Simulation summary

[r²SCAN] Cs5H3F2 [C2/m], -2.4% biaxial strain in the (001) plane: cell parameter a = 14.18 angstrom, length of lattice vector b = 4.275 angstrom, lattice parameter c = 10.95 angstrom, density = 4.056 g/cm³, average nearest-neighbor distance = 3.035 angstrom, smallest first-neighbour distance of cesium = 2.996 angstrom
[r2SCAN+rVV10 shifted to the HSE06 gap] CsLiSnCl6 [P312]: RI (long-wavelength limit) = 1.66, ion-clamped dielectric constant = 2.77, refractive index at a wavelength of 589 nm = 1.69, Δn(λ → ∞) = 0.000, Δn(589 nm) = 0.002, Abbe number = 35
[r²SCAN] PdInTe [F-43m]: plasma frequency ω_p = 4.68 eV, Fermi-surface rms average of v_F = 6.50 ×10⁵ m/s, λ × ρ_0 = 16.1 ×10⁻¹⁶ Ω m²
[r²SCAN] ScTi3Ga4 [Pmma]: magnetization M = 0.28 Bohr magnetons per atom
[r²SCAN] titanium tin antimonide (Ti5Sn2Sb) [Pbam, #55]: cell volume per atom = 18.7 Å³/atom
[r2SCAN with HSE06 band edges] trisodium trithioarsenite [P213, #198], As on the Na site, at (0.31, 0.31, 0.31) on Wyckoff site 4a, growth optimized to form this defect (remark: further charges may be stable): formation energy with the Fermi level at midgap = 1.74 eV
[r²SCAN] Nb2Pd9Au intermetallic [P4/mmm, #123]: computed fundamental gap including spin–orbit effects = 0.00 eV
[r2SCAN with HSE06 band edges] Nb2P4O15 [P21, #4], O self-interstitial (remark: further charges may be stable): ZPL energy for electron capture by the +1 charge state = 3.10 eV, reorganization energy for electron capture by the q = +1 defect = 1.52 eV, average phonon energy for electron capture in charge state +1 = 90 meV, S (Huang–Rhys, lower bound) for e⁻ capture at q = +1 = 16.9, classical electron capture barrier for charge state +1 = 0.41 eV, emission maximum assuming radiative electron capture by a center of charge +1 = 1.57 eV
[r2SCAN, corrected for spin-orbit coupling] Th3P4-type La3Te4: formation energy per atom = -1.85 eV/atom
[HSE06] ZnFe2F6 [P21/c]: maximum absolute site-projected moment within Fe spheres = 3.45 Bohr magnetons
[r2SCAN+U+rVV10] manganese tin vanadium chloride (MnSnVCl6) [P-31c, #163]: magnetization M = 0.00 Bohr magnetons per atom
[r2SCAN with the coupling to phonons] Hf4TeS [P63/mmc, #194]: electronic heat capacity coefficient γ_el (r2SCAN functional) = 4.64 mJ/(mol K²)
[r2SCAN+rVV10] Pnma TiSi(001) on P21/c HfO2(10-1) (remark: this method failed a lab check: work of separation): interface separation energy = 1.38 J/m^2
[HSE12s] kotulskite (PdTe) [P63/mmc], Ta substituting for Pd, 1 in 16: DOS near E_F (about ±0.4 eV) = 0.477 states/eV per atom
[r²SCAN] titanium manganese germanide (Ti6MnGe) [Pmna, #53]: density = 5.32 g/cm³, energy relative to the most stable decomposition products = 34 meV/atom, cohesive energy (E_coh) = 4.65 eV/atom, DOS at the Fermi level = 1.08 per eV per atom
[HSE06 + spin-orbit coupling] AlN/AlGaN (Al fraction 0.25) interface, coherently strained to (0001)-oriented GaN (remark: this method failed a lab check: barrier for holes): E_v(AlN) - E_v(Al0.25Ga0.75N) = -0.305 eV
[r²SCAN] Sn2ZnAu2Cu2Ni2Ba [Imm2, #44]: density = 9.42 g/cm³, energy relative to the most stable decomposition products = 52 meV/atom, cohesive energy (E_coh) = 3.73 eV/atom, DOS at the Fermi level = 0.46 per eV per atom
[r²SCAN] Y8NTe4S3 [R-3m]: mean imaginary part of the interband dielectric function from 800 to 2500 nm = 23
[r2SCAN+rVV10 with HSE06 band edges] Ba2ZnBi2 intermetallic [Ibam, #72], vacancy on the Ba sublattice, in the growth regime where the defect forms most readily: formation energy with the Fermi level at midgap = 1.18 eV
[r²SCAN] Ti3VC2 [Imma], (110) surface, ending in half a plane of C over Ti: shift of the outer C atoms toward the vacuum, relative to the slab midplane = -0.85 angstrom
[r2SCAN + spin-orbit coupling] NaCaSiO4H [P21, #4], free holes (remark: The holes are so heavy that they may hop rather than move in bands, which the calculation assumes): Seebeck coefficient at 600 K and a carrier concentration of 1e+18 cm⁻³ = 822 μV K⁻¹, Seebeck coefficient at 600 K and a carrier concentration of 1e+19 cm⁻³ = 623 μV K⁻¹, Seebeck coefficient at 600 K and a carrier concentration of 1e+20 cm⁻³ = 425 μV K⁻¹, Seebeck coefficient at 600 K and a carrier concentration of 1e+21 cm⁻³ = 227 μV K⁻¹
[MACE-MPA-0 (machine-learned potential)] AlPd2Cu intermetallic [Fm-3m, #225]: lowest optical phonon frequency at Γ (imaginary shown as negative) = 132.1 1/cm
[r²SCAN] Ho2Al [Pnma]: Ho-5d N(E_F) per eV per Ho atom = 0.83, Al-3p N(E_F) per eV per Al atom = 0.33
[r2SCAN+SOC] strontium chromium fluoride (SrCrF6) [Fm-3m, #225]: maximum local spin moment = 1.994 Bohr magnetons, highest atom-resolved orbital moment m_L in absolute value = 0.136 Bohr magnetons